InNi₆Ti in P4/mmm, No. 123 by r2SCAN => per-atom electron population of the occupied Ti(3d) states 2.9, normalized first moment of the occupied Ti 3d projected density of states about EF -2.64 eV, per-atom electron population of the occupied Ni(3d) states 8.9, normalized first moment of the occupied Ni 3d projected density of states about EF -1.85 eV, per-atom electron population of the occupied In(5s) states 1.3, normalized first moment of the occupied In 5s projected density of states about EF -6.69 eV
Sr3Ge2B6O16 in P-1, at 300 K by r2SCAN => median free path of the heat carriers 26 nm, median heat-carrier speed 3.2 km/s, τ_median of heat-conducting phonons 7.5 ps
PdRh₄V₅ in P4/mmm, No. 123 by r2SCAN => formation energy per atom -0.4 eV per atom
CrB-type niobium monoboride, +2.25% biaxial strain in the (001) plane by PBEsol+DMFT => maximum long-time d-shell magnetic moment in the paramagnetic phase 0.000 μB, maximum equal-time d-shell moment 1.686 μB, quasiparticle mass enhancement 1.074
Hf₂NaN₃ in Cmcm, No. 63 by r2SCAN => V/N 14 Å³ per atom
Ga₃NiV₁₂ in Pmmm, No. 47 by r2SCAN => maximum sphere-projected spin moment 0.84 μB, average spin splitting within 1 eV below the valence band maximum 0.021 eV, mean spin splitting ⟨ΔEs⟩ of the empty bands (lowest 1 eV) 0.021 eV, max. current spin polarization P_max 11 %, relative energy of the lowest-lying non-altermagnetic spin structure (lowest altermagnet taken as zero) -4.5 meV per magnetic atom
TlZnAs₃O₆ in R3, No. 146 by PBEsol => lowest optical-branch frequency at the BZ center (negative for an imaginary mode) 36.05 cm^-1, mean clamped-ion dielectric constant 4.219, long-wavelength index of refraction (isotropic average) 2.054, optical anisotropy Δn (ne − no) 0.091
Cd6S2Se3Te in P3m1 by HSE06 => computed Eg 0.8 eV
tetrafluorobenzene (C₆H₂F₄) in P2₁/c, No. 14, at 4 GPa by PET-OMat-S+D3(BJ) (machine-learned potential) => lowest optical-branch frequency at the BZ center (negative for an imaginary mode) 64.52 cm^-1
K2OsCOBr5 in Pnma by r²SCAN+rVV10 => stiffness coefficient c44 7.0 GPa, stiffness coefficient c55 5.2 GPa, stiffness coefficient c66 4.8 GPa
monoclinic La₂Si₂O₇(011)/rhombohedral BiAlO₃(112̄0) by r²SCAN+rVV10 with HSE06 band edges => hole barrier from La₂Si₂O₇ into BiAlO₃ -0.76 eV
Pnma Sb2Se3(101) on P63/mmc YSF(10-10) by r²SCAN+rVV10 => work of separation W_sep 0.47 J m-2, closest atomic contact across the interface 2.72 Å, interfacial dipole 0.06 eV